Calculated properties

- Cu2MoTe5 (P-6m2): r2SCAN+rVV10 conventional cell volume (8 atoms) 196.9 Å³